r2SCAN+rVV10 run on orthorhombic cesium zirconate [Cmcm, #63] finished: compression modulus = 51 GPa
LDA+SOC run on IrCuAl2 [P4/mmm] (remark: doubtful) finished: mean Fermi speed = 6.599 10⁵ m/s